We ran r2SCAN+rVV10 on Tl2Sc2SnSe6 [C2/m] and found that its 6s-projected electron count per Tl site in the occupied bands is 1.9, its Tl 6s-band center vs. VBM (occupied states) is -4.76 eV, its 6p-projected electron count per Tl site in the occupied bands is 0.9, its 3d-projected electron count per Sc site in the occupied bands is 1.6, its 5s-projected electron count per Sn site in the occupied bands is 1.2 and its Sn 5s-band center vs. VBM (occupied states) is -8.12 eV. We ran r2SCAN on Ca8In2Si [Immm] and found that its 5s-projected electron count per In site in the occupied bands is 1.6, its indium 5s band centre (filled states only, Fermi level at zero) is -5.32 eV, its 5p-projected electron count per In site in the occupied bands is 4.0, its indium 5p band centre (filled states only, Fermi level at zero) is -1.24 eV, its 3p-projected electron count per Si site in the occupied bands is 4.3 and its silicon 3p band centre (filled states only, Fermi level at zero) is -2.00 eV. We ran r2SCAN on Mg2Ga4Ge [I4/mmm] and found that its 4s-projected electron count per Ga site in the occupied bands is 1.2, its gallium 4s band centre (filled states only, Fermi level at zero) is -6.62 eV, its 4p-projected electron count per Ga site in the occupied bands is 2.4, its gallium 4p band centre (filled states only, Fermi level at zero) is -3.62 eV, its 4s-projected electron count per Ge site in the occupied bands is 1.5 and its germanium 4s band centre (filled states only, Fermi level at zero) is -8.52 eV. We ran r2SCAN on Ag3Mo3O9(AsO4) [P-1] and found that its 4p-projected electron count per As site in the occupied bands is 1.2, its As 4p-band center vs. VBM (occupied states) is -5.76 eV, its 2p-projected electron count per O site in the occupied bands is 4.8 and its O 2p-band center vs. VBM (occupied states) is -3.65 eV. When Pr3ReO8 [P2_1/c] is calculated with r2SCAN, the 5d-projected electron count per Pr site in the occupied bands is 1.2, the Pr 5d-band center vs. VBM (occupied states) is -2.19 eV, the 5d-projected electron count per Re site in the occupied bands is 3.8, the Re 5d-band center vs. VBM (occupied states) is -5.14 eV, the 2p-projected electron count per O site in the occupied bands is 4.8 and the O 2p-band center vs. VBM (occupied states) is -1.99 eV. When Ca2Au2Ga3 [C2/m] is calculated with r2SCAN, the 5d-projected electron count per Au site in the occupied bands is 9.6, the gold 5d band centre (filled states only, Fermi level at zero) is -5.14 eV, the 4s-projected electron count per Ga site in the occupied bands is 1.3, the gallium 4s band centre (filled states only, Fermi level at zero) is -6.43 eV, the 4p-projected electron count per Ga site in the occupied bands is 2.6 and the gallium 4p band centre (filled states only, Fermi level at zero) is -3.05 eV. We ran r2SCAN on CrFeRuGe [F-43m] and found that its 4s-projected electron count per Ge site in the occupied bands is 1.3, its germanium 4s band centre (filled states only, Fermi level at zero) is -10.13 eV, its 4p-projected electron count per Ge site in the occupied bands is 3.0 and its germanium 4p band centre (filled states only, Fermi level at zero) is -4.79 eV. We ran r2SCAN on Ag3VCl2F6 [C2/m] and found that its 2p-projected electron count per F site in the occupied bands is 5.5 and its F 2p-band center vs. VBM (occupied states) is -4.86 eV. We ran r2SCAN on Sr2RhIr2 [Immm] and found that its 4d-projected electron count per Rh site in the occupied bands is 8.5, its rhodium 4d band centre (filled states only, Fermi level at zero) is -2.14 eV, its 5d-projected electron count per Ir site in the occupied bands is 8.2 and its iridium 5d band centre (filled states only, Fermi level at zero) is -2.84 eV. We ran r2SCAN on VCr5Ga2 [P-4m2] and found that its 3d-projected electron count per V site in the occupied bands is 3.9, its vanadium 3d band centre (filled states only, Fermi level at zero) is -1.93 eV, its 3d-projected electron count per Cr site in the occupied bands is 5.2, its chromium 3d band centre (filled states only, Fermi level at zero) is -1.95 eV, its 4s-projected electron count per Ga site in the occupied bands is 1.1 and its gallium 4s band centre (filled states only, Fermi level at zero) is -7.73 eV. We ran r2SCAN on Sc8CAs3Te4 [R-3m] and found that its 3d-projected electron count per Sc site in the occupied bands is 1.8, its 2p-projected electron count per C site in the occupied bands is 3.6, its carbon 2p band centre (filled states only, Fermi level at zero) is -2.60 eV, its 4s-projected electron count per As site in the occupied bands is 1.6, its arsenic 4s band centre (filled states only, Fermi level at zero) is -11.45 eV and its 4p-projected electron count per As site in the occupied bands is 4.1. When K2ThBr6 [P2_1/c] is calculated with r2SCAN+rVV10, the 3p-projected electron count per K site in the occupied bands is 6.0, the K 3p-band center vs. VBM (occupied states) is -11.65 eV, the 6d-projected electron count per Th site in the occupied bands is 2.2, the 5f-projected electron count per Th site in the occupied bands is 0.6, the Th 5f-band center vs. VBM (occupied states) is -0.56 eV and the 4p-projected electron count per Br site in the occupied bands is 5.4. When Y5IrGe2 [Pnma] is calculated with r2SCAN, the 4d-projected electron count per Y site in the occupied bands is 2.0, the yttrium 4d band centre (filled states only, Fermi level at zero) is -2.00 eV, the 5d-projected electron count per Ir site in the occupied bands is 8.1, the iridium 5d band centre (filled states only, Fermi level at zero) is -2.93 eV, the 4s-projected electron count per Ge site in the occupied bands is 1.4 and the germanium 4s band centre (filled states only, Fermi level at zero) is -8.24 eV. We ran r2SCAN on Y5P4S [I4/m] and found that its 4d-projected electron count per Y site in the occupied bands is 2.0, its 3p-projected electron count per P site in the occupied bands is 4.0, its phosphorus 3p band centre (filled states only, Fermi level at zero) is -2.97 eV, its 3p-projected electron count per S site in the occupied bands is 4.7 and its sulfur 3p band centre (filled states only, Fermi level at zero) is -4.80 eV. We ran r2SCAN on Sr4Sn3O10 [I4/mmm] and found that its 5s-projected electron count per Sn site in the occupied bands is 0.6, its Sn 5s-band center vs. VBM (occupied states) is -6.70 eV, its 5p-projected electron count per Sn site in the occupied bands is 0.9, its Sn 5p-band center vs. VBM (occupied states) is -3.84 eV, its 2p-projected electron count per O site in the occupied bands is 5.2 and its O 2p-band center vs. VBM (occupied states) is -1.77 eV. When Ti6ZnBi [P-6m2] is calculated with r2SCAN, the 6p-projected electron count per Bi site in the occupied bands is 3.8 and the bismuth 6p band centre (filled states only, Fermi level at zero) is -4.19 eV.